DFT results

Within DFT-PBEsol, trigonal Mg8Hg4Te7SSe4 (P3m1) is found to have a mixing energy relative to HgMg2S2Se and HgMg2Te2Se in the P3m1 structure of -0.459 meV atom⁻¹ and a harmonic mean of the directional hole effective masses of 0.132 m₀.